First-principles data

Calculations on Ba2Fe3O8 [#2] with r²SCAN+U shifted to the HSE06 gap yield a calculated blueshift of the absorption onset from the bandgap of 0.32 eV, a direct optical absorption onset E_onset at 10 μm⁻¹ of 2.65 eV, a direct optical absorption coefficient α at λ = 589 nm of 0.00 per μm and a theoretical maximum power conversion efficiency of a 0.5 μm thick solar cell from direct absorption of 11.3 %.
With r2SCAN, we obtain for ν-samarium borate a dNN(B–O) of 1.35 angstrom and a dNN(Sm–O) of 2.29 angstrom.
With TASK, we obtain for ordered Ge0.5Si0.5As [#160] a calculated difference between the minimum direct gap and the fundamental gap with the TASK functional of 1.07 eV.
Calculations on calcium ferrate(IV) [#14] with r²SCAN+U yield a formation energy per atom of -2.23 eV per atom.
With r2SCAN, we obtain for Zr8VSn2 [#71] (remark: metallic, and in good metals electrons carry most of the heat) a B/G ratio of 2.21, a longitudinal speed of sound of 4.75 km/s, a transverse sound velocity of 2.52 km/s, an average sound velocity of 2.82 km/s, a Debye temperature of 298 K and a minimum lattice contribution to the thermal conductivity of 0.69 W m⁻¹ K⁻¹.
With HSE06, we obtain for Ti4Pt4SiGe3 [P-43m] (remark: doubtful: it includes the strain energy of another functional's geometry) a ΔE_mix vs. F-43m TiPtGe and F-43m TiPtSi of -0.594 meV atom⁻¹.
With r2SCAN, we obtain for the (001) surface of Re3S4Br [P21/c] (ending in S over ReS2, from the bulk band edges) a surface electron affinity of 4.22 eV.
With r2SCAN, we obtain for LaCrSi [Pnma] a TCW of -218 K, a highest magnon speed of 54 km/s and a magnon velocity (minimum) of 41 km/s.
With r2SCAN, we obtain for Zr3Ni6Ga2 [#229] a density of states at the Fermi energy of 0.85 per eV per atom.
Calculations on D03 Ta3W [#225] with r2SCAN yield a formation energy per atom of -0.04 eV per atom.
Calculations on Sr2Au3In4Ga [#115] with r2SCAN yield a volume per atom of 24.9 A^3/atom.
With r2SCAN, we obtain for Ag3F4 [#139] an average imaginary part of the interband relative permittivity (800–2500 nm) of 2.7.
With PBEsol, we obtain for the (100) surface of RhCo2 [#129] (6.5 Å film) a surface energy γ of 2.73 J/m2.
Calculations on cubic NaCl(100)/cubic RbF(100), lattice match 2 with r²SCAN+rVV10 yield a work of separation per unit area of 0.199 J/m2, a minimum atom–atom distance between film and substrate of 2.24 angstrom and an interface dipole potential of 0.935 eV.
Calculations on Ge2TeSe [R3m] with r²SCAN+SOC (remark: The undoped crystal's own electrons and holes change the coefficient by 10 μV/K or more up to 10¹⁸ per cm³ at 300 K, up to 10¹⁹ at 600 K and up to 10²⁰ at 900 K, and the second set's often at heavier doping and lower temperature too. Those values, of which some even have their sign reversed, hang on the gap, and on giving electrons and holes the same relaxation time. r2SCAN usually makes a gap too narrow. HSE06 gives these bands a gap of 0.30 eV) yield an intrinsic σ/τ at room temperature of 0.17 ×10¹⁸ per Ω m s, an intrinsic σ/τ at 600 K of 1.9 ×10¹⁸ per Ω m s and an intrinsic σ/τ at 900 K of 5.3 ×10¹⁸ per Ω m s.
With r²SCAN+rVV10, we obtain for CsRb2AlS3 [#12] a formation energy per atom of -1.50 eV per atom.
With r2SCAN, we obtain for LaMg8Cu4 [I4/mmm] a 11 component of the elastic stiffness tensor in Voigt notation of 117 GPa, a 12 component of the elastic stiffness tensor in Voigt notation of 25.4 GPa, a 13 component of the elastic stiffness tensor in Voigt notation of 30.8 GPa, a 33 component of the elastic stiffness tensor in Voigt notation of 110 GPa, a 44 component of the elastic stiffness tensor in Voigt notation of 15.4 GPa and a 66 component of the elastic stiffness tensor in Voigt notation of 15.2 GPa.
Calculations on the (110) surface of Cr2Al3 [P4132] (9.1 Å film) with HSE06 (remark: doubtful: it includes the strain energy of another functional's geometry) yield a surface energy γ of 2.25 J/m2.
With r²SCAN+U, we obtain for Fe4OF6 [#137] an electron effective mass of 0.50 m0.
Calculations on BYF [#12] with r²SCAN shifted to the HSE06 gap yield a n∞ of 1.54, a high-frequency relative permittivity of 2.38, an index of refraction n for 589 nm light of 1.55, a long-wavelength birefringence of 0.018, a Δn(589 nm) of 0.019 and an Abbe number Vd of 100. As measured, BaY2F8 (C2/m) has a refractive index of 1.51 (monoclinic, at 1000 nm, average over directions).
Calculations on UTiF7 [#4] with r²SCAN+U yield an average atomic basin volume of uranium from Bader analysis of 15.8 Å³, an average atomic basin volume of titanium from Bader analysis of 8.1 Å³ and an average atomic basin volume of fluorine from Bader analysis of 15.3 Å³.
Calculations on Ba3Ge5 [#63] with r2SCAN yield an unscreened free-electron (Drude) plasma energy of 2.18 eV, a minimum Drude plasma frequency over polarization directions of 2.10 eV, a lowest bulk plasmon energy of 11.62 eV, a solar absorptance of an opaque sample of 59 %, a visible light transmittance of a 10 nm film of 34 % and a width of the hyperbolic region of 0.00 eV.
Calculations on CaCd2Sb2 [#164] (at 300 K) with r²SCAN+rVV10 yield an a-axis lattice thermal conductivity of a single 100 nm grain of 1.6 W m⁻¹ K⁻¹, an intragranular κ_lat along the b axis (grain size 100 nm) of 1.6 W m⁻¹ K⁻¹ and a phonon thermal conductivity in the c direction inside one 100 nm grain of 1.1 W m⁻¹ K⁻¹.
Calculations on monolayer WSSe (S side down) on TaC(100) with r²SCAN+rVV10 yield an unrelaxed work of adhesion of 0.610 J/m2, an interlayer spacing at the contact of 3.048 angstrom, a work function Φ of the contact of 3.619 eV and a vacuum level shift on adding the 2D layer of -0.068 eV.
Calculations on ZrTi2Ni9 [#166] with PBEsol+DMFT at 600 K with a fixed double counting, paramagnetic yield a band gap of the paramagnetic state from DMFT of 0.0 eV, a m*/m_band (DMFT) of 1.29, a linear specific-heat coefficient γ (DMFT, per f.u.) of 11.4 mJ/(mol K²), a maximum root-mean-square z component of the instantaneous local moment in DMFT of 1.61 Bohr magnetons and a largest screened local moment along one axis from paramagnetic DMFT of 0.00 Bohr magnetons.
With r²SCAN+rVV10, we obtain for LuSe2Br2 [P-1] an electron effective mass of 4.80 m0.
With r²SCAN with HSE06 band edges, we obtain for Li on Ca's site in CaZn2As2 [P-3m1] a (0/-) charge transition level above the VBM of 0.01 eV and a (0/-) charge transition level below the CBM of 1.27 eV.
Calculations on Cd3GeS3Te [#38] (-3% biaxial strain in the (001) plane) with PBEsol yield an electron effective mass of 0.29 m0.
With r2SCAN, we obtain for NbSn5 [#51] a N(EF) with SOC of 0.45 per eV per atom.
With r2SCAN, we obtain for Cr3Ni3Pd [#38] a volume per atom of 12.3 A^3/atom.
Calculations on RbMnCrSe3 [P21/m] with r²SCAN+rVV10 shifted to the HSE06 gap yield a n∞ of 2.56, a high-frequency relative permittivity of 6.55, an index of refraction n for 589 nm light of 2.98, a long-wavelength birefringence of 0.331, a Δn(589 nm) of 0.656 and a direct optical absorption onset E_onset at 1 μm⁻¹ of 2.20 eV.
Calculations on ordered Cd0.125Zn0.875Se0.25Te0.75 [#25] (+0.8% biaxial strain in the (010) plane) with r2SCAN yield a strain energy of 1.072 meV atom⁻¹ and a half-trace of the in-plane stress tensor (compression negative) of 0.768 GPa.